Computed values

Task: estimate the PET-MAD, harmonic, on a structure that the potential relaxed and DFT didn't result for trigonal CoGe7 (P-3m1, trigonal).
Answer: upper-to-lower edge frequency ratio of the lowest phonon band gap (machine-learning potential, 1 if no gap) 1, zero-point vibrational energy (ZPVE) from a machine-learning interatomic potential 32.7 meV atom⁻¹ and vibrational entropy at 298 K from a machine-learning potential 264.0 J/(mol K)